1. Al₄Pd₃La₂Ge (P4̄m2, tetragonal): DFT (r2SCAN) absorption cross section per unit volume of a small sphere in water from 400 to 700 nm 22 μm²/μm³, absorption cross section per unit volume of a small sphere in water from 700 to 1350 nm 6.1 μm²/μm³
2. Ir3Si5 (P21/c), N on Si's site, site 4e at 0.45 0.22 0.31: r²SCAN with HSE06 band edges E_ZPL (hole capture, initial charge -2) 1.20 eV, Franck–Condon shift for hole capture at charge -2 0.23 eV, avg. phonon energy (h⁺ capture at q = -2) 34 meV, lower limit of the Huang-Rhys parameter for hole capture at q = -2 7.0, classical nonradiative hole-trapping barrier (defect charge -2 before capture) 1.00 eV, emission peak energy for radiative hole capture in charge state -2 0.97 eV
3. C₁₈H₁₅BrO₃ (P2₁, monoclinic): r²SCAN+rVV10 electron DOS effective mass 8.8 mₑ, Nc at 300 K 6.5e+20 cm⁻³, ΔE to next CB 0.00 eV, hole effective mass mp* 5.2 mₑ, DOS effective mass m*_DOS (holes) 4.5 mₑ, Nv at 300 K 2.4e+20 cm⁻³
4. cotunnite (PbCl₂): r²SCAN+rVV10 Pugh's ratio B/G 2.62, longitudinal speed of sound 2.90 km s⁻¹, transverse sound velocity 1.46 km s⁻¹, vm 1.64 km s⁻¹, Debye temperature θD 165 K, κph,min 0.37 W/m-K [experiment: longitudinal speed of sound = 2.698 km/s (orthorhombic, 298 K, isotropic Hill average from single-crystal constants, Brillouin scattering elastic constants), transverse speed of sound = 1.323 km/s (orthorhombic, single crystal, 298 K, isotropic Hill average from single-crystal elastic constants, Brillouin scattering), Debye temperature = 148.7 K (orthorhombic, single crystal, 298 K, from elastic constants, isotropic Hill average from single-crystal elastic constants, Brillouin scattering)]
5. Pt₃Ni₄V (I4/mmm, tetragonal): DFT (r2SCAN) reflectivity at 450 nm 69 %, reflectivity at 550 nm 70 %, reflectivity at 633 nm 71 %, reflectivity at 650 nm 71 %
6. AlSi2O5F (P-1), (001) surface: r²SCAN+rVV10 surface semilocal IP 8.96 eV, semilocal electron affinity χ = E_vac − EC 2.07 eV
7. ScCu₃S₃ (R3̄, rhombohedral), electrons in the conduction band: r²SCAN + SOC (remark: The undoped crystal's own electrons and holes change the coefficient by 10 μV/K or more up to 10¹⁸ per cm³ at 900 K, and the second set's often at heavier doping and lower temperature too. Those values hang on the gap, and on giving electrons and holes the same relaxation time. r2SCAN usually makes a gap too narrow. HSE06 gives these bands a gap of 1.95 eV) max. power factor/τ (T = 300 K) 17 ×10¹⁰ W/(m K² s), max. power factor/τ (T = 600 K) 31 ×10¹⁰ W/(m K² s), max. power factor/τ (T = 900 K) 39 ×10¹⁰ W/(m K² s)
8. Rh₄SrAs₂ (P4₂/mnm, tetragonal): DFT (r2SCAN) ε″ (interband, 3 eV) 10, ε″ (interband, 5 eV) 5.9